DFT results

We ran r²SCAN on PtGe2 (space group Pnnm) and found that its elastic constant (C11) is 248 GPa, its elastic constant (C12) is 116 GPa, its elastic constant (C13) is 93.7 GPa, its elastic constant (C22) is 253 GPa, its elastic constant (C23) is 83.7 GPa and its elastic constant (C33) is 134 GPa.